DFT results

1. In4AlN3Sb2 in R3m: revPBE volume of the conventional unit cell (hexagonal axes, 30 atoms) 633.5 Å³
2. Na2MoCl4 in P4/mmm: r2SCAN+U+rVV10 volume of the conventional unit cell (7 atoms) 169.3 Å³
3. Mo2SSe3 in Pmn2_1: GFN1-xTB (tight binding) (remark: doubtful: it relaxed to a cell whose proportions differ from the given one's by over 8%) volume of the conventional unit cell 235.6 Å³, number of formula units Z 2
4. In5NP2As2 in R3m: GFN1-xTB (tight binding) volume of the conventional unit cell (hexagonal axes, Z = 3) 750.1 Å³
5. BaCa2Zn in P4mm: r2SCAN volume of the conventional unit cell 152.2 Å³, number of atoms in the cell 4
6. HgAlSF in P3m1: vdW-DF3-opt2 volume of the conventional unit cell 94.11 Å³, number of atoms in the cell 4
7. zinc-blende InSb in F-43m: r2SCAN volume of the conventional unit cell (Z = 4) 281.7 Å³, volume per atom 35.22 Å³
8. LaCuSTe in P2_1/c: r2SCAN+SOC volume of the conventional unit cell (16 atoms) 380.0 Å³
9. ZrPd4Pt4 in Cm: HSE03 volume of the conventional unit cell (Z = 2) 278.5 Å³
10. Sr5Ca4C9S3 in P2_1: BEEF-vdW volume of the conventional unit cell 831.6 Å³, number of atoms in the cell 42
11. In2PN in P3m1: r2SCAN+SOC volume of the conventional unit cell 243.2 Å³, number of atoms in the cell 12
12. Pb2HgSn2Te5 in P4mm: PBEsol volume of the conventional unit cell 304.3 Å³, number of atoms in the cell 10
13. AgPt3O4 in Pm-3n: r2SCAN volume of the conventional unit cell 191.0 Å³, number of atoms in the cell 16
14. InTe (indium monotelluride) in Fm-3m: PET-OMAD-S (machine-learned potential) volume of the conventional unit cell 232.3 Å³, number of atoms in the cell 8, volume per atom 29.03 Å³
15. AsClF8 in C2/c: r2SCAN+D4 volume of the conventional unit cell 570.4 Å³, number of atoms in the cell 40
16. PtNi4Zn5 in C2/m: PET-OMat-S (machine-learned potential) volume of the conventional unit cell 252.3 Å³, number of atoms in the cell 20, volume per atom 12.62 Å³
17. LaTiO3 (lanthanum titanium trioxide) in R-3c: r2SCAN+U volume of the conventional unit cell (hexagonal axes) 375.9 Å³, number of formula units Z 6
18. Y4PoTe5 in Pmc21: r2SCAN+rVV10 volume of the conventional unit cell (20 atoms) 610.6 Å³
19. Zr2Ni2In in P4/mbm: BLYP volume of the conventional unit cell (Z = 2) 179.3 Å³
20. Mg3Au4Sn in Im-3m: r2SCAN volume of the conventional unit cell (16 atoms) 295.5 Å³
21. CaRhN in P4_2/mmc: PET-MAD-S 1.6 (machine-learned potential) volume of the conventional unit cell (6 atoms) 94.38 Å³
22. MnAu7 in Fm-3m: r2SCAN volume of the conventional unit cell 555.8 Å³, number of formula units Z 4
23. Ta2Pd5RuSi4 in I4/mmm: PET-MAD-S 1.6 (machine-learned potential) volume of the conventional unit cell 343.3 Å³, number of atoms in the cell 24
24. K2TaCl6 in I4/mmm: r2SCAN+rVV10 volume of the conventional unit cell (Z = 2) 472.5 Å³
25. Zr6CO in P312: r2SCAN volume of the conventional unit cell (8 atoms) 149.0 Å³
26. TlIn in R-3m: LDA volume of the conventional unit cell (hexagonal axes, Z = 3) 157.1 Å³, volume per atom 26.19 Å³
27. double perovskite Cs2KBiBr6: BEEF-vdW volume of the conventional unit cell (Z = 4) 1798 Å³
28. elpasolite Rb2KGaF6: r2SCAN volume of the conventional unit cell 679.2 Å³, number of atoms in the cell 40, volume per atom 16.98 Å³
29. CsAl5S8 in C2/m: PBEsol volume of the conventional unit cell 532.2 Å³, number of formula units Z 2
30. MgZnSn in P6_3/mmc: r2SCAN volume of the conventional unit cell (6 atoms) 122.4 Å³
31. Lu7Ru2Te2 in Imm2: r2SCAN+rVV10 volume of the conventional unit cell 537.0 Å³, number of formula units Z 2, volume per atom 24.41 Å³
32. WMoGeSi3 in P4mm: PBEsol volume of the conventional unit cell (6 atoms) 82.43 Å³, volume per atom 13.74 Å³